DFT results

TeSe2 [C2/m], +2% uniaxial strain along [001]
functional: optB86b-vdW
remark: doubtful: it relaxed to a cell whose proportions differ from the given one's by over 8%
lowest zone-center optical phonon frequency (negative if imaginary): -65.04 cm⁻¹

CoAgTe4 (cobalt silver telluride) [P2/m], at 1 GPa
functional: HISS
lowest zone-center optical phonon frequency (negative if imaginary): 64.88 cm⁻¹

Hg3S2Se [Immm], on the lattice of Cd3S2Se
functional: HSE
lowest zone-center optical phonon frequency (negative if imaginary): -81.94 cm⁻¹

Ti3O (titanium oxide) [R-3c], on the lattice of Zr3O
functional: r²SCAN
lowest zone-center optical phonon frequency (negative if imaginary): 71.88 cm⁻¹

Nb-Cu-Ni compound NbCuNi6 [Cmmm], at 4 GPa
functional: PET-OMat-S (machine-learned potential)
lowest zone-center optical phonon frequency (negative if imaginary): 97.66 cm⁻¹

CdSnZn2Te4 (cadmium tin zinc telluride) [C2/m], +2% biaxial strain in the (010) plane
functional: r²SCAN
lowest zone-center optical phonon frequency (negative if imaginary): -47.96 cm⁻¹

VCoSi (vanadium cobalt silicide) [F-43m], +2.4% biaxial strain in the (001) plane, other dimensions held
functional: PET-OMat-S (machine-learned potential)
lowest zone-center optical phonon frequency (negative if imaginary): 265.7 cm⁻¹

Y2Au2Te (yttrium gold telluride) [P-6m2]
functional: HSEsol
lowest zone-center optical phonon frequency (negative if imaginary): 48.13 cm⁻¹

LiAlI4 (lithium aluminum iodide) [I-4], -1.5% biaxial strain in the (100) plane
functional: r²SCAN
lowest zone-center optical phonon frequency (negative if imaginary): 30.70 cm⁻¹

RbTlI2 [R3m]
functional: PET-MAD-S 1.6 (machine-learned potential)
lowest zone-center optical phonon frequency (negative if imaginary): 36.76 cm⁻¹

delta-WN, -1% biaxial strain in the (10-10) plane
functional: r²SCAN
lowest zone-center optical phonon frequency (negative if imaginary): 479.0 cm⁻¹

Pd-Au-Ni-Sn compound PdAuNiSn [P3m1]
functional: GGA-PBEsol
lowest zone-center optical phonon frequency (negative if imaginary): 97.44 cm⁻¹
ρab (phonon-limited, 300 K): 14.42 micro-ohm cm
ρph(300 K) along c: 20.56 micro-ohm cm
e-ph coupling constant: 0.333
average distance an electron travels between collisions at 300 K: 8.133 nm